DFT results

Compound & Symmetry & Theory & Result \\
\hline
Hg$_{2}$CdS$_{3}$ & Cmc2$_{1}$, #36 & Stillinger-Weber (force field) & unit-cell volume (Z = 4) 600.8 Å³ \\
Rh$_{4}$NiY$_{2}$B$_{4}$ & Fmmm, #69 & r2SCAN meta-GGA & unit-cell volume 570.2 Å³; number of formula units Z 4; volume per atom 12.96 Å³ \\
MgPo (magnesium polonide) & F$\bar{4}$3m, #216 & r²SCAN+rVV10 & unit-cell volume 290.9 Å³; number of atoms in the cell 8; volume per atom 36.36 Å³ \\
Sn$_{5}$Ni$_{4}$Ge$_{3}$ & P$\bar{4}$3m, #215 & HISS & unit-cell volume 214.3 Å³; number of formula units Z 1 \\
cubic barium zirconium oxide & - & PET-OMAD-S (machine-learned potential) & unit-cell volume 73.19 Å³; number of atoms in the cell 5 \\
AlIrOsZr & F$\bar{4}$3m, #216 & rSCAN & unit-cell volume 249.5 Å³; number of formula units Z 4 \\
Th2HgPb5 & Pbam & r2SCAN meta-GGA & unit-cell volume 456.8 Å³; number of formula units Z 2 \\
Pd3NiSi3Ge & Pm & r2SCAN meta-GGA & unit-cell volume (8 atoms) 115.5 Å³ \\
RhNaRb$_{2}$I$_{6}$ & P$\bar{3}$m1, #164 & DFT (PBEsol) & unit-cell volume 406.0 Å³; number of atoms in the cell 10; volume per atom 40.60 Å³ \\
TaNi2In & Fm-3m & DFT-LDA & unit-cell volume 221.3 Å³; number of formula units Z 4 \\
BiRhSr & Pnma, #62 & r²SCAN+rVV10 & unit-cell volume 297.0 Å³; number of formula units Z 4 \\
VSiGe & P3$_{2}$12, #153 & r2SCAN meta-GGA & unit-cell volume (Z = 3) 120.9 Å³ \\
Nb$_{5}$TaAs$_{2}$P$_{4}$ & Imm2, #44 & r²SCAN+SOC & unit-cell volume (Z = 2) 395.2 Å³ \\
CdBa$_{2}$H$_{6}$ & I4/mmm, #139 & TPSSh & unit-cell volume 262.2 Å³; number of formula units Z 2 \\
Mg$_{4}$S$_{2}$SeTe & I$\bar{4}$2m, #121 & DFT-LDA & unit-cell volume 410.7 Å³; number of formula units Z 2 \\
TiZn$_{4}$O$_{5}$ & P6$_{3}$/mmc, #194 & r²SCAN+U & unit-cell volume (20 atoms) 242.2 Å³; volume per atom 12.11 Å³ \\